DFT results

r2SCAN gives Cu3 Fe3 Se8 (space group R-3m, rhombohedral) a unit-cell volume (hexagonal axes) of 815.6 Å³ and a number of formula units Z of 3.
rigid-ion Morse (force field) predicts that ZnO (space group I4cm) has a unit-cell volume (16 atoms) of 209.3 Å³.
r²SCAN+rVV10 predicts that Al3 Ir1 Rh2 (space group Cmmm, orthorhombic) has a unit-cell volume (Z = 2) of 158.2 Å³.
PET-OMAD-S (machine-learned potential) gives Al1 N2 Sc1 (space group R-3m, rhombohedral) a unit-cell volume (hexagonal axes) of 233.3 Å³ and a number of formula units Z of 6.
HSE06 gives Mg4MoTeO10 (space group Amm2) a unit-cell volume (Z = 2) of 382.5 Å³ and a volume per atom of 11.95 Å³.
PET-OMAD-S (machine-learned potential) predicts that In6 Pt1 Sr2 (space group P-3m1, trigonal) has a unit-cell volume (9 atoms) of 227.2 Å³ and a volume per atom of 25.25 Å³.
PBE gives SiC (space group R-3m) a unit-cell volume (hexagonal axes, 60 atoms) of 645.0 Å³.
HISS gives C2 Cd1 P1 Ti4 (space group P-6m2, hexagonal) a unit-cell volume (Z = 1) of 108.0 Å³.
r2SCAN gives CaH2 (calcium hydride) (space group P4/nmm, tetragonal) a unit-cell volume of 72.63 Å³, a number of atoms in the cell of 6 and a volume per atom of 12.10 Å³.
MACE-MPA-0+D3(BJ) (machine-learned potential) predicts that InSe (indium monoselenide) (space group R3m, rhombohedral) has a unit-cell volume (hexagonal axes, 12 atoms) of 362.2 Å³.
OFR2 predicts that Mn1 Mo1 V1 W1 (space group P42/mmc, tetragonal) has a unit-cell volume of 109.5 Å³ and a number of formula units Z of 2.
PBE predicts that baddeleyite-type hafnia has a unit-cell volume of 141.6 Å³, a number of formula units Z of 4 and a volume per atom of 11.80 Å³.
r2SCAN gives Nd2MgGe2 (space group P4/mbm) a unit-cell volume of 244.9 Å³ and a number of formula units Z of 2.
PBEsol gives Cd1 Hg2 S1 Te2 (space group Cm, monoclinic) a unit-cell volume (12 atoms) of 372.5 Å³.
r2SCAN gives Ag1 Hf1 Pt2 (space group Pmmn, orthorhombic) a unit-cell volume (8 atoms) of 133.3 Å³.
r²SCAN+U gives Rb2Mn2(SO4)3 (space group P213) a unit-cell volume of 1071 Å³ and a number of atoms in the cell of 76.
SevenNet-l3i5 (machine-learned potential) predicts that SiGe3 (space group P-4m2) has a unit-cell volume of 91.26 Å³ and a number of formula units Z of 1.
r²SCAN+U gives Cs3 Mo2 O24 S6 Tl1 (space group P-3, trigonal) a unit-cell volume of 580.0 Å³ and a number of formula units Z of 1.
r²SCAN+D4 gives Cd1 Se1 Te3 Zn3 (space group R3m, rhombohedral) a unit-cell volume (hexagonal axes) of 678.7 Å³ and a number of formula units Z of 3.
r2SCAN predicts that Hf1 N2 Sr1 (space group P4/nmm, tetragonal) has a unit-cell volume of 133.3 Å³ and a number of formula units Z of 2.
r2SCAN gives Ti3MoN5 (space group C2/m) a unit-cell volume (Z = 12) of 1101 Å³.
r2SCAN predicts that As2 Ca3 Sr1 (space group Immm, orthorhombic) has a unit-cell volume of 344.2 Å³, a number of formula units Z of 2 and a volume per atom of 28.68 Å³.
r2SCAN gives Bi1 F4 K1 (space group P4/mmm, tetragonal) a unit-cell volume (6 atoms) of 98.16 Å³.
r²SCAN+rVV10 predicts that Hf1 S4 Sr2 (space group P21/c, monoclinic) has a unit-cell volume of 361.1 Å³ and a number of atoms in the cell of 14.